Pt2Sn5, (10-11) slab, thickness ≈ 8 Å, Pb substituted for the outermost Sn by r2SCAN -> average DOS within approximately ±0.2 eV of the Fermi level 0.369 states/eV per atom
Ba2MgMo4O10(SeO3)4 (space group P1) by r2SCAN+U -> density of states effective mass for electrons 9.1 m0, effective density of states in the conduction band at room temperature 6.9e+20 cm^-3, E(next same-spin CB) − E(lowest CB) 0.19 eV, spin splitting between the conduction band edges 0.20 eV, valence band DOS mass 12 m0, effective density of states for holes at room temperature 1.1e+21 cm^-3
InAlTe3 (space group Cc) by an independent-particle absorption spectrum (r2SCAN+rVV10, shifted to HSE06's gap) -> photovoltaic efficiency limit for an absorber thickness of 30 nm 9.8 %, computed absorption onset relative to the band gap 0.33 eV, birefringence at 589 nm 0.722, refractive index n (λ = 589 nm) 3.63
ZrOsP (space group Pnma) by r2SCAN -> PDOS(EF) of zirconium 4d orbitals per eV per atom of Zr 0.66, PDOS(EF) of osmium 5d orbitals per eV per atom of Os 0.69, PDOS(EF) of phosphorus 3p orbitals per eV per atom of P 0.12
NbBr2 (space group C2/m) by HSE06 -> computed band gap 1.27 eV
ordered K0.5Na0.5NiO2 (space group P21/c) by r2SCAN+U (remark: the magnetic order is undecided) -> net spin moment 0.00 μB/atom
ordered In0.125Ga0.875As (space group F-43m), gallium-on-indium antisite (Ga_{In}), in the growth environment that most promotes this defect by r2SCAN with HSE06 band edges (remark: Its formation energy is below zero at every Fermi level, so either the crystal takes up this defect in bulk, or a competing phase that would limit it isn't listed) -> formation energy with the Fermi level at midgap -0.29 eV
B2 LaMg (space group Pm-3m) by HSE06 -> a-axis lattice constant 3.981 Å [expt.: a = 3.973 Å (CsCl type)]
Ba2MoO3F4 (space group Cc) by r2SCAN -> shear modulus 28 GPa, Young's modulus 73 GPa
silver tetrathioarsenate (Ag3AsS4) (space group Pmn21), conduction-band electrons by r2SCAN+SOC (remark: The undoped crystal's own electrons and holes change the coefficient by 10 μV/K or more up to 10¹⁸ per cm³ at 900 K, and the second set's often at heavier doping and lower temperature too. Those values hang on the gap, and on giving electrons and holes the same relaxation time. r2SCAN usually makes a gap too narrow. HSE06 gives these bands a gap of 1.56 eV) -> absolute Seebeck coefficient S(T = 300 K) at doping level N = 1e+18 cm⁻³ -276 uV/K, absolute Seebeck coefficient S(T = 300 K) at doping level N = 1e+19 cm⁻³ -111 uV/K, absolute Seebeck coefficient S(T = 300 K) at doping level N = 1e+20 cm⁻³ -33 uV/K
Rh6IrPt5 (space group Immm) by r2SCAN -> PDOS(EF) of rhodium 4d orbitals per eV per atom of Rh 1.62, PDOS(EF) of iridium 5d orbitals per eV per atom of Ir 1.40, PDOS(EF) of platinum 5d orbitals per eV per atom of Pt 1.21
HfPtNiZn (space group F-43m) by PET-OMat-S (machine-learned potential) (remark: without LO-TO splitting) -> highest-frequency Γ mode without LO–TO splitting 159 cm^-1